First-principles data

Ca3CoC4 [C2/m]; r2SCAN meta-GGA; 11 component of the elastic stiffness tensor in Voigt notation: 167 GPa; 12 component of the elastic stiffness tensor in Voigt notation: 15.7 GPa; 13 component of the elastic stiffness tensor in Voigt notation: 71.9 GPa; 22 component of the elastic stiffness tensor in Voigt notation: 124 GPa; 23 component of the elastic stiffness tensor in Voigt notation: 38.9 GPa; 33 component of the elastic stiffness tensor in Voigt notation: 116 GPa